Simulation summary

GePb5C5Sn [Pmm2, orthorhombic] by r²SCAN+rVV10 => unit-cell volume 243.8 Å³, number of atoms in the cell 12
zircon (ZrSiO4) by MACE-MPA-0 (machine-learned potential) => unit-cell volume 272.6 Å³, number of formula units Z 4
Li4In [R-3m] by r²SCAN => unit-cell volume (hexagonal axes) 277.3 Å³, number of formula units Z 3
PdK2C2 [P-3m1, trigonal] by LDA => unit-cell volume 111.0 Å³, number of atoms in the cell 5
CsBiCl2F2 [Cmcm] by r²SCAN+rVV10 => unit-cell volume (Z = 4) 626.6 Å³
TiWCo4 [F-43m] by PBE => unit-cell volume 289.9 Å³, number of atoms in the cell 24
SnSi3Ge4 [Amm2, orthorhombic] by PBEsol => unit-cell volume 366.4 Å³, number of formula units Z 2, volume per atom 22.90 Å³
Sc3YLa2O9 [P3m1, trigonal] by MACE-MPA-0 (machine-learned potential) => unit-cell volume 200.9 Å³, number of atoms in the cell 15
Ga2AlIn2Sb5 [R3m] by r²SCANh => unit-cell volume (hexagonal axes) 935.6 Å³, number of formula units Z 3
spinel MgRh2O4 [Fd-3m] by r²SCAN => unit-cell volume 624.4 Å³, number of atoms in the cell 56
Tc2ZnSr6O12 [C2/m, monoclinic] by r²SCAN => unit-cell volume (42 atoms) 583.4 Å³
Cu6YO8 [Fm-3m, cubic] by r²SCAN => unit-cell volume (Z = 4) 784.8 Å³
manganese(IV) oxide [Pnnm, orthorhombic] by SevenNet-0 (machine-learned potential) => unit-cell volume (6 atoms) 58.45 Å³, volume per atom 9.742 Å³
dicopper telluride [Imm2, orthorhombic] by LDA => unit-cell volume 118.0 Å³, number of formula units Z 2
Zn2Ag3Mg3 [Immm, orthorhombic] by r²SCAN => unit-cell volume 273.7 Å³, number of formula units Z 2
Al2SbP [P-4m2, tetragonal] by PBEsol+D3(BJ) => unit-cell volume (4 atoms) 95.22 Å³